Ni3Pt4Zn2 (C2/m) was studied in r²SCAN, where its Bader volume averaged over Ni sites equals 10.6 Å³, its Bader volume averaged over Pt sites equals 17.1 Å³ and its Bader volume averaged over Zn sites equals 10.0 Å³.
Within r²SCAN, GaNi12Zr3 (P4/mmm, No. 123) is found to have a Bader volume averaged over Zr sites of 11.9 Å³, a Bader volume averaged over Ni sites of 12.6 Å³ and a Bader volume averaged over Ga sites of 11.3 Å³.
Within r²SCAN, In6PtSr2 (P-3m1, No. 164) is found to have a Bader volume averaged over Sr sites of 20.4 Å³, a Bader volume averaged over Pt sites of 28.2 Å³ and a Bader volume averaged over In sites of 27.8 Å³.
Within r²SCAN+rVV10, Bi2TlNa2Rb3 (P3m1, No. 156) is found to have a Bader volume averaged over Rb sites of 33.2 Å³, a Bader volume averaged over Na sites of 13.7 Å³, a Bader volume averaged over Tl sites of 45.3 Å³ and a Bader volume averaged over Bi sites of 72.0 Å³.